DFT results

DFT-PBEsol predicts that a neutral carbon-site vacancy (V_C) in C1 Si7 (space group Amm2, No. 38) (32-atom cell) has a density of states within about 0.4 eV of the Fermi level of 0.223 states/eV per atom.